DFT results

## CdMnAl4S8 (P-4)
r2SCAN+rVV10 results
cell volume (14 atoms): 306.2 Å³

## Zr2TiHfS8 (P-3m1)
rev-vdW-DF2 results
cell volume: 256.9 Å³
number of formula units Z: 1
volume per atom: 21.41 Å³

## Sr3LaWN5 (C2/c)
DFT-r2SCAN results
cell volume: 1426 Å³
number of atoms in the cell: 80

## gamma-tungsten trioxide
MACE-MPA-0 (machine-learned potential) results
cell volume: 459.9 Å³
number of formula units Z: 8

## NiPbH6 (R-3m)
DFT-PBEsol results
cell volume (hexagonal axes, 24 atoms): 208.7 Å³
volume per atom: 8.697 Å³

## tetragonal W2Al intermetallic (I4/mcm)
DFT-HSE06 results
cell volume: 181.8 Å³
number of atoms in the cell: 12

## trigonal Pb2Hg4S3Te3 (P3m1)
DFT-PBEsol results
cell volume: 397.8 Å³
number of formula units Z: 1

## orthorhombic CsBeScTe3 (cesium beryllium scandium telluride) (Cmcm)
DFT-r2SCAN results
cell volume: 797.8 Å³
number of atoms in the cell: 24